## copper metavanadate (P1̄, No. 2), start: r²SCAN
G₀W₀@r2SCAN results
QP gap E_g from r2SCAN-based G0W0: 2.72 eV
minimum spin-conserving direct band gap (r2SCAN+G0W0): 2.80 eV
splitting between majority- and minority-spin conduction band minima in r²SCAN-based G0W0: 0.00 eV
valence band edge spin splitting (G0W0 on r2SCAN): 0.00 eV